Calculated properties

crystal & symmetry & method & result \\
\hline
tetragonal Ca$_2$NiIr$_4$Ge$_3$ & P$\bar{4}$m2 & r2SCAN & plasma frequency 2.70 eV; rms Fermi velocity 3.58 ×10⁵ m/s; resistivity times mean free path 26.4 ×10⁻¹⁶ Ω m²; lowest plasma frequency 2.28 eV; highest plasma frequency 2.89 eV; resistivity times mean free path along best axis 24.8 ×10⁻¹⁶ Ω m² \\
Ta2NiZn3 & P63/mmc & r2SCAN & plasma frequency 3.11 eV; rms Fermi velocity 2.87 ×10⁵ m/s; resistivity times mean free path 16.8 ×10⁻¹⁶ Ω m²; lowest plasma frequency 3.05 eV; highest plasma frequency 3.21 eV; resistivity times mean free path along best axis 15.1 ×10⁻¹⁶ Ω m² \\
Sc2NiRh & P4/mmm & r2SCAN & plasma frequency 5.21 eV; rms Fermi velocity 5.75 ×10⁵ m/s; resistivity times mean free path 10.8 ×10⁻¹⁶ Ω m²; lowest plasma frequency 4.56 eV; highest plasma frequency 6.32 eV; resistivity times mean free path along best axis 8.02 ×10⁻¹⁶ Ω m² \\
cubic TiTaNbRh & F$\bar{4}$3m & r2SCAN & plasma frequency 4.62 eV; rms Fermi velocity 3.82 ×10⁵ m/s; resistivity times mean free path 10.3 ×10⁻¹⁶ Ω m² \\
tetragonal Rh$_2$In$_2$Ga & P4/mbm & r2SCAN & plasma frequency 4.31 eV; rms Fermi velocity 4.76 ×10⁵ m/s; resistivity times mean free path 15.0 ×10⁻¹⁶ Ω m²; lowest plasma frequency 3.63 eV; highest plasma frequency 5.41 eV; resistivity times mean free path along best axis 12.0 ×10⁻¹⁶ Ω m² \\
tetragonal BaCa$_2$MgCu & P4/mmm & r2SCAN & plasma frequency 2.77 eV; rms Fermi velocity 3.69 ×10⁵ m/s; resistivity times mean free path 26.4 ×10⁻¹⁶ Ω m²; lowest plasma frequency 2.75 eV; highest plasma frequency 2.80 eV; resistivity times mean free path along best axis 22.7 ×10⁻¹⁶ Ω m² \\
AgBi2SnS5 & Cmc21 & r2SCAN+rVV10 & plasma frequency 1.81 eV; rms Fermi velocity 3.38 ×10⁵ m/s; resistivity times mean free path 52.6 ×10⁻¹⁶ Ω m²; lowest plasma frequency 0.98 eV; highest plasma frequency 2.29 eV; resistivity times mean free path along best axis 30.9 ×10⁻¹⁶ Ω m² \\
monoclinic Sr$_3$Cu$_4$Ag$_2$ & C2/m & r2SCAN & plasma frequency 4.86 eV; rms Fermi velocity 7.71 ×10⁵ m/s; resistivity times mean free path 16.5 ×10⁻¹⁶ Ω m²; lowest plasma frequency 3.92 eV; highest plasma frequency 5.28 eV; resistivity times mean free path along best axis 14.3 ×10⁻¹⁶ Ω m² \\
orthorhombic Sr$_3$AgIn & Cmcm & r2SCAN & plasma frequency 3.01 eV; rms Fermi velocity 4.04 ×10⁵ m/s; resistivity times mean free path 24.4 ×10⁻¹⁶ Ω m²; lowest plasma frequency 2.73 eV; highest plasma frequency 3.23 eV; resistivity times mean free path along best axis 20.9 ×10⁻¹⁶ Ω m² \\
tetragonal CaNi$_2$SiAs & I4mm & r2SCAN & plasma frequency 4.41 eV; rms Fermi velocity 4.34 ×10⁵ m/s; resistivity times mean free path 11.9 ×10⁻¹⁶ Ω m²; lowest plasma frequency 4.17 eV; highest plasma frequency 4.87 eV; resistivity times mean free path along best axis 11.1 ×10⁻¹⁶ Ω m² \\
Nd3Ir & Pnma & r2SCAN & plasma frequency 1.94 eV; rms Fermi velocity 2.08 ×10⁵ m/s; resistivity times mean free path 29.4 ×10⁻¹⁶ Ω m²; lowest plasma frequency 1.85 eV; highest plasma frequency 2.00 eV; resistivity times mean free path along best axis 28.2 ×10⁻¹⁶ Ω m² \\
monoclinic La$_2$TiN$_3$ & C2/c & r2SCAN & plasma frequency 1.74 eV; rms Fermi velocity 2.27 ×10⁵ m/s; resistivity times mean free path 40.0 ×10⁻¹⁶ Ω m²; lowest plasma frequency 1.39 eV; highest plasma frequency 2.02 eV; resistivity times mean free path along best axis 31.1 ×10⁻¹⁶ Ω m² \\
La2Ni2Zn & P4/mbm & r2SCAN & plasma frequency 3.58 eV; rms Fermi velocity 4.08 ×10⁵ m/s; resistivity times mean free path 16.5 ×10⁻¹⁶ Ω m²; lowest plasma frequency 3.36 eV; highest plasma frequency 3.99 eV; resistivity times mean free path along best axis 12.8 ×10⁻¹⁶ Ω m² \\
orthorhombic V$_{11}$Cr & Cmmm & r2SCAN & plasma frequency 4.12 eV; rms Fermi velocity 2.55 ×10⁵ m/s; resistivity times mean free path 8.23 ×10⁻¹⁶ Ω m²; lowest plasma frequency 3.88 eV; highest plasma frequency 4.35 eV; resistivity times mean free path along best axis 7.31 ×10⁻¹⁶ Ω m² \\
monoclinic Pa$_6$P$_2$Te$_3$S & C2/m & r2SCAN+rVV10 & plasma frequency 2.70 eV; rms Fermi velocity 2.11 ×10⁵ m/s; resistivity times mean free path 14.8 ×10⁻¹⁶ Ω m²; lowest plasma frequency 2.04 eV; highest plasma frequency 3.00 eV; resistivity times mean free path along best axis 12.0 ×10⁻¹⁶ Ω m² \\
Ti5NbN6 & C2/m & r2SCAN & plasma frequency 6.74 eV; rms Fermi velocity 6.27 ×10⁵ m/s; resistivity times mean free path 7.11 ×10⁻¹⁶ Ω m²; lowest plasma frequency 6.58 eV; highest plasma frequency 6.89 eV; resistivity times mean free path along best axis 6.84 ×10⁻¹⁶ Ω m² \\
rhombohedral Ba$_6$Pt$_2$AgAu & R3 & r2SCAN & plasma frequency 1.55 eV; rms Fermi velocity 2.99 ×10⁵ m/s; resistivity times mean free path 65.3 ×10⁻¹⁶ Ω m²; lowest plasma frequency 1.54 eV; highest plasma frequency 1.58 eV; resistivity times mean free path along best axis 64.1 ×10⁻¹⁶ Ω m² \\
tetragonal ScPt$_4$ZnGa$_2$ & P4/mmm & r2SCAN & plasma frequency 6.04 eV; rms Fermi velocity 8.94 ×10⁵ m/s; resistivity times mean free path 12.2 ×10⁻¹⁶ Ω m²; lowest plasma frequency 2.16 eV; highest plasma frequency 7.24 eV; resistivity times mean free path along best axis 8.59 ×10⁻¹⁶ Ω m² \\
tetragonal Ca$_2$RhPd$_3$As$_4$ & P$\bar{4}$m2 & r2SCAN & plasma frequency 3.81 eV; rms Fermi velocity 4.26 ×10⁵ m/s; resistivity times mean free path 16.8 ×10⁻¹⁶ Ω m²; lowest plasma frequency 3.13 eV; highest plasma frequency 4.11 eV; resistivity times mean free path along best axis 13.7 ×10⁻¹⁶ Ω m² \\
rhombohedral CaLa$_2$Zn$_9$ & R$\bar{3}$m & r2SCAN & plasma frequency 4.37 eV; rms Fermi velocity 5.11 ×10⁵ m/s; resistivity times mean free path 13.9 ×10⁻¹⁶ Ω m²; lowest plasma frequency 4.34 eV; highest plasma frequency 4.42 eV; resistivity times mean free path along best axis 13.6 ×10⁻¹⁶ Ω m² \\
monoclinic GaSn$_2$ & C2/m & r2SCAN & plasma frequency 9.55 eV; rms Fermi velocity 13.5 ×10⁵ m/s; resistivity times mean free path 7.61 ×10⁻¹⁶ Ω m²; lowest plasma frequency 9.16 eV; highest plasma frequency 9.88 eV; resistivity times mean free path along best axis 7.15 ×10⁻¹⁶ Ω m² \\
hexagonal Y$_2$Fe$_6$Ge$_3$ & P$\bar{6}$2m & r2SCAN & plasma frequency 1.93 eV; rms Fermi velocity 2.06 ×10⁵ m/s; resistivity times mean free path 29.5 ×10⁻¹⁶ Ω m²; lowest plasma frequency 1.65 eV; highest plasma frequency 2.40 eV; resistivity times mean free path along best axis 19.6 ×10⁻¹⁶ Ω m² \\
cubic Ni$_4$Fe$_4$PdS$_8$ & F$\bar{4}$3m & r2SCAN & plasma frequency 1.38 eV; rms Fermi velocity 1.88 ×10⁵ m/s; resistivity times mean free path 52.3 ×10⁻¹⁶ Ω m² \\
YFeRhSi2 & I-4m2 & r2SCAN & plasma frequency 2.98 eV; rms Fermi velocity 3.56 ×10⁵ m/s; resistivity times mean free path 20.7 ×10⁻¹⁶ Ω m²; lowest plasma frequency 2.76 eV; highest plasma frequency 3.38 eV; resistivity times mean free path along best axis 16.8 ×10⁻¹⁶ Ω m² \\
cubic MgRhPtIn & F$\bar{4}$3m & r2SCAN & plasma frequency 5.47 eV; rms Fermi velocity 5.10 ×10⁵ m/s; resistivity times mean free path 11.3 ×10⁻¹⁶ Ω m² \\
orthorhombic La$_3$Pt$_3$Si$_7$ & Amm2 & r2SCAN & plasma frequency 3.01 eV; rms Fermi velocity 4.18 ×10⁵ m/s; resistivity times mean free path 25.2 ×10⁻¹⁶ Ω m²; lowest plasma frequency 1.75 eV; highest plasma frequency 3.48 eV; resistivity times mean free path along best axis 19.3 ×10⁻¹⁶ Ω m² \\
tetragonal CaCu$_2$Al$_2$ & I4/mmm & r2SCAN & plasma frequency 6.54 eV; rms Fermi velocity 7.94 ×10⁵ m/s; resistivity times mean free path 9.47 ×10⁻¹⁶ Ω m²; lowest plasma frequency 5.65 eV; highest plasma frequency 6.94 eV; resistivity times mean free path along best axis 8.39 ×10⁻¹⁶ Ω m² \\
monoclinic CoNi$_5$ & C2/m & r2SCAN & plasma frequency 6.56 eV; rms Fermi velocity 4.23 ×10⁵ m/s; resistivity times mean free path 6.38 ×10⁻¹⁶ Ω m²; lowest plasma frequency 6.00 eV; highest plasma frequency 7.13 eV; resistivity times mean free path along best axis 5.05 ×10⁻¹⁶ Ω m² \\
Ba7PtAu4 & Cm & r2SCAN & plasma frequency 1.94 eV; rms Fermi velocity 3.01 ×10⁵ m/s; resistivity times mean free path 42.5 ×10⁻¹⁶ Ω m²; lowest plasma frequency 1.64 eV; highest plasma frequency 2.30 eV; resistivity times mean free path along best axis 31.5 ×10⁻¹⁶ Ω m² \\
monoclinic Pd$_2$AgGa$_6$ & C2/m & r2SCAN & plasma frequency 5.79 eV; rms Fermi velocity 8.37 ×10⁵ m/s; resistivity times mean free path 13.1 ×10⁻¹⁶ Ω m²; lowest plasma frequency 5.57 eV; highest plasma frequency 6.00 eV; resistivity times mean free path along best axis 11.7 ×10⁻¹⁶ Ω m² \\
monoclinic La$_4$Ni$_2$Pd$_5$ & P2/m & r2SCAN & plasma frequency 2.74 eV; rms Fermi velocity 3.47 ×10⁵ m/s; resistivity times mean free path 24.3 ×10⁻¹⁶ Ω m²; lowest plasma frequency 2.64 eV; highest plasma frequency 2.87 eV; resistivity times mean free path along best axis 22.1 ×10⁻¹⁶ Ω m² \\
YSc3Fe8 & R3m & r2SCAN & plasma frequency 3.17 eV; rms Fermi velocity 2.52 ×10⁵ m/s; resistivity times mean free path 16.0 ×10⁻¹⁶ Ω m²; lowest plasma frequency 3.04 eV; highest plasma frequency 3.24 eV; resistivity times mean free path along best axis 15.9 ×10⁻¹⁶ Ω m² \\